Computed values

## monoclinic PuU₂Rb₂Te₆ (space group C2/m, monoclinic)
r2SCAN+rVV10 results
average partial charge on rubidium by Bader partitioning: 0.80 e
average partial charge on uranium by Bader partitioning: 1.77 e
average partial charge on plutonium by Bader partitioning: 1.61 e
average partial charge on tellurium by Bader partitioning: -1.12 e

## monoclinic BaP₃ (space group C2/m, monoclinic), point defect Ge_P, 4i site at (0.41, 0, 0.02)
r2SCAN+rVV10 with HSE06 band edges results
emission linewidth at room temperature for electron capture by the 0 charge state: 0.27 eV

## cubic AuTa₅S (space group F4̄3m, cubic)
r2SCAN meta-GGA results
modulus of elasticity in shear: 81.8 GPa
modulus of elasticity: 216 GPa
ν: 0.32
volumetric mass density: 15.2 g/cm³
bulk modulus of elasticity: 199 GPa
universal elastic anisotropy index: 0.04

## tetragonal PbK₂Cl₂F₂ (space group I4/mmm, tetragonal)
r2SCAN+rVV10 results
E_hull: 91 meV per atom
cohesive energy (E_coh): 3.66 eV/atom
volumetric mass density: 3.62 g/cm³
DFT+SOC formation energy: -2.278 eV/atom

## FeCo2Ni2 (space group I4mm)
r2SCAN meta-GGA results
softest optical mode frequency at q = 0 (negative if unstable): 114.7 cm^-1

## cubic GaPdRhMg (space group F4̄3m, cubic), point defect V_Rh×, 32-atom supercell, elemental reference states
HSE06 hybrid DFT results
remark: doubtful: it includes the strain energy of another functional's geometry
E_f: 1.52 eV

## InAs0.9375P0.0625/InAs0.5P0.5 on InAs0.9375P0.0625(110)
HSE06 + spin-orbit coupling results
conduction-band edge of InAs₀.₅P₀.₅ above that of InAs₀.₉₃₇₅P₀.₀₆₂₅: 0.124 eV
valence-band edge of InAs₀.₉₃₇₅P₀.₀₆₂₅ above that of InAs₀.₅P₀.₅: 0.134 eV
calculated band gap Eg of InAs₀.₉₃₇₅P₀.₀₆₂₅: 0.357 eV
calculated band gap Eg of InAs₀.₅P₀.₅: 0.615 eV

## orthorhombic TiMnMgS₄ (space group Imma, orthorhombic)
r2SCAN meta-GGA results
D(EF): 0.21 per eV per atom